Computed values

- BaAg2In4 (space group #65): r²SCAN absorption cross section per particle volume (C_abs/V) for a small sphere immersed in water, 400 to 700 nm 11 μm²/μm³, absorption cross section per particle volume (C_abs/V) for a small sphere immersed in water, 700 to 1350 nm 3.0 μm²/μm³
- HfCuSi (space group P4/nmm): r²SCAN absorption cross section per particle volume (C_abs/V) for a small sphere immersed in water, 400 to 700 nm 13 μm²/μm³, absorption cross section per particle volume (C_abs/V) for a small sphere immersed in water, 700 to 1350 nm 8.2 μm²/μm³
- Y6Zn2Bi (space group #71): r²SCAN absorption cross section per particle volume (C_abs/V) for a small sphere immersed in water, 400 to 700 nm 22 μm²/μm³, absorption cross section per particle volume (C_abs/V) for a small sphere immersed in water, 700 to 1350 nm 6.2 μm²/μm³
- Sc3RhPt3 (space group #148): r²SCAN absorption cross section per particle volume (C_abs/V) for a small sphere immersed in water, 400 to 700 nm 17 μm²/μm³, absorption cross section per particle volume (C_abs/V) for a small sphere immersed in water, 700 to 1350 nm 5.0 μm²/μm³
- Ti3PdN (space group #74): r²SCAN absorption cross section per particle volume (C_abs/V) for a small sphere immersed in water, 400 to 700 nm 14 μm²/μm³, absorption cross section per particle volume (C_abs/V) for a small sphere immersed in water, 700 to 1350 nm 5.0 μm²/μm³
- NiAu3As8 (space group #148): r²SCAN absorption cross section per particle volume (C_abs/V) for a small sphere immersed in water, 400 to 700 nm 10 μm²/μm³, absorption cross section per particle volume (C_abs/V) for a small sphere immersed in water, 700 to 1350 nm 4.4 μm²/μm³
- AgMnO3 (space group #65): r²SCAN+U absorption cross section per particle volume (C_abs/V) for a small sphere immersed in water, 400 to 700 nm 13 μm²/μm³, absorption cross section per particle volume (C_abs/V) for a small sphere immersed in water, 700 to 1350 nm 4.2 μm²/μm³
- V4AlC3 MAX phase (space group P63/mmc): r²SCAN absorption cross section per particle volume (C_abs/V) for a small sphere immersed in water, 400 to 700 nm 12 μm²/μm³, absorption cross section per particle volume (C_abs/V) for a small sphere immersed in water, 700 to 1350 nm 2.9 μm²/μm³
- Au5In4Sn (space group #87): r²SCAN absorption cross section per particle volume (C_abs/V) for a small sphere immersed in water, 400 to 700 nm 6.6 μm²/μm³, absorption cross section per particle volume (C_abs/V) for a small sphere immersed in water, 700 to 1350 nm 2.0 μm²/μm³
- MgIrPt2 (space group #65): r²SCAN absorption cross section per particle volume (C_abs/V) for a small sphere immersed in water, 400 to 700 nm 16 μm²/μm³, absorption cross section per particle volume (C_abs/V) for a small sphere immersed in water, 700 to 1350 nm 3.5 μm²/μm³
- Ca2ZnBi2 (space group #72): r²SCAN+rVV10 absorption cross section per particle volume (C_abs/V) for a small sphere immersed in water, 400 to 700 nm 8.4 μm²/μm³, absorption cross section per particle volume (C_abs/V) for a small sphere immersed in water, 700 to 1350 nm 1.0 μm²/μm³
- MgAg8Ga6 (space group R-3): r²SCAN absorption cross section per particle volume (C_abs/V) for a small sphere immersed in water, 400 to 700 nm 11 μm²/μm³, absorption cross section per particle volume (C_abs/V) for a small sphere immersed in water, 700 to 1350 nm 2.2 μm²/μm³
- Rh2PdPt3 (space group P4/mmm): r²SCAN absorption cross section per particle volume (C_abs/V) for a small sphere immersed in water, 400 to 700 nm 9.1 μm²/μm³, absorption cross section per particle volume (C_abs/V) for a small sphere immersed in water, 700 to 1350 nm 1.6 μm²/μm³
- Sr3Pd2Ag9 (space group #71): r²SCAN absorption cross section per particle volume (C_abs/V) for a small sphere immersed in water, 400 to 700 nm 33 μm²/μm³, absorption cross section per particle volume (C_abs/V) for a small sphere immersed in water, 700 to 1350 nm 5.2 μm²/μm³
- Ta2Cu (space group #140): r²SCAN absorption cross section per particle volume (C_abs/V) for a small sphere immersed in water, 400 to 700 nm 14 μm²/μm³, absorption cross section per particle volume (C_abs/V) for a small sphere immersed in water, 700 to 1350 nm 4.3 μm²/μm³
- La2NiZn3Ga4 (space group #115): r²SCAN absorption cross section per particle volume (C_abs/V) for a small sphere immersed in water, 400 to 700 nm 16 μm²/μm³, absorption cross section per particle volume (C_abs/V) for a small sphere immersed in water, 700 to 1350 nm 5.8 μm²/μm³